DFT-PBEsol run on BeCd4S2Se3 (R3m, No. 160) finished: lowest zone-centre optic mode frequency (negative when imaginary) = 24.60 1/cm
r²SCAN+rVV10 run on PaRb3Te6Y2 (C2/m, No. 12) finished: number of electrons in occupied 5s states per Te atom = 1.7, Te 5s-band center vs. EF (occupied states) = -11.78 eV, number of electrons in occupied 5p states per Te atom = 4.8, Te 5p-band center vs. EF (occupied states) = -3.43 eV
PBEsol+DMFT run on 1T-niobium(IV) sulfide finished: largest screened d-shell local moment in the paramagnetic phase = 0.151 μ_B, maximum equal-time d-shell moment = 1.675 μ_B, m*/m_band = 1.115
DFT (r2SCAN) run on ZrPd7 (Fm-3m) finished: number of electrons in occupied 4d states per Zr atom = 2.7, Zr 4d-band center vs. EF (occupied states) = -3.46 eV, number of electrons in occupied 4d states per Pd atom = 9.3, Pd 4d-band center vs. EF (occupied states) = -2.75 eV
r²SCAN+D4 run on OSi2 (P63/mmc, No. 194) finished: ΔEf = -1.12 eV atom⁻¹
PBEsol+DMFT at 600 K with a fixed double counting run on C2Co2LaY (P42/mcm, No. 132) finished: magnetic-ion PDOS normalized to the total DOS at the poorer DMFT gap edge (0 when the gap is absent or determined by a wide band) = 0.00 %
r²SCAN+rVV10 shifted to the HSE06 gap run on BaSe2 (barium diselenide) (C2/c, No. 15) finished: calculated energy difference ΔE (absorption onset minus band gap) = 0.33 eV, lowest photon energy with direct absorption coefficient α_dir ≥ 10 μm⁻¹ = 2.24 eV, direct absorption coefficient at 589 nm = 2.4 per μm, limiting efficiency of a 0.5-micrometre-thick solar cell based on the direct absorption spectrum = 19.1 %
DFT (r2SCAN) run on Sr2HfSnO6 (P21/c) finished: static k value = 20.2
vdW-DF2 run on ReS4Se2W2 (Cm, No. 8), under 1 GPa finished: average volume per atom = 20.9 A^3/atom
r²SCAN+U run on O13P3W2 (P-1, No. 2) finished: valence band edge splitting ΔEv between spin channels = 2.11 eV, spin splitting between the conduction band edges = 0.01 eV
r²SCAN+rVV10 run on InS2SbSe (P21/m, No. 11) finished: dE_g/dP = -242 meV/GPa, calculated band gap volume deformation potential = 4.65 eV, calculated change in the smallest direct energy gap per unit volumetric strain = 4.04 eV, bulk modulus B = 19.3 GPa
DFT-PBEsol run on LaYO3 (lanthanum yttriate) (P21/m, No. 11) finished: lowest zone-centre optic mode frequency (negative when imaginary) = 95.21 1/cm, average high-frequency dielectric constant = 3.823, n_avg (long-wavelength limit, mean over directions) = 1.955